Computed values

DFT-r2SCAN run on Ga2InP3 [Cc, no. 9] finished: calculated smallest valence-to-conduction band separation at the same k-point = 1.78 eV
r²SCAN+U run on Cs4CuK2O8Si2 [P42/mnm, no. 136] finished: calculated smallest valence-to-conduction band separation at the same k-point = 2.54 eV